Calculations on Au<sub>2</sub>Y<sub>3</sub>Si<sub>4</sub> (#12) with r2SCAN yield an average Bader charge of Y of 1.75 e, an average Bader charge of Au of -1.79 e and an average Bader charge of Si of -0.42 e.

Calculations on C<sub>16</sub>H<sub>14</sub>N<sub>4</sub>O<sub>2</sub>S (#2) with r2SCAN+rVV10 yield an average Bader charge of C of 0.10 e, an average Bader charge of H of 0.07 e, an average Bader charge of O of -1.37 e, an average Bader charge of N of -0.75 e and an average Bader charge of S of 3.16 e.

Calculations on Mo<sub>2</sub>NpLi<sub>2</sub>O<sub>10</sub> (#2) with r2SCAN+U yield an average Bader charge of Li of 0.92 e, an average Bader charge of Np of 2.95 e, an average Bader charge of Mo of 2.79 e and an average Bader charge of O of -1.04 e.

Calculations on Nb2Zn3Ga3 (Pmmm) with r2SCAN yield an average Bader charge of Nb of 0.75 e, an average Bader charge of Zn of -0.18 e and an average Bader charge of Ga of -0.32 e.